Simulation summary

SnAl5Ba5 (P-6m2, no. 187)
functional: r2SCAN meta-GGA
highest phonon energy: 39 meV

wurtzite AlN (P63mc), holes
functional: PBEsol on HSE06 bands + spin-orbit coupling
highest phonon energy: 115 meV

Al7Ag2Y3 (R-3m, no. 166)
functional: r2SCAN meta-GGA
highest phonon energy: 50 meV

Zn3Ag2La (P6/mmm, no. 191)
functional: r2SCAN meta-GGA
highest phonon energy: 26 meV

Ni4Ge3Si (P21/m)
functional: DFT (PBEsol)
highest phonon energy: 47 meV

Ba2Ru2As2N (C2/m)
functional: r2SCAN meta-GGA
highest phonon energy: 90 meV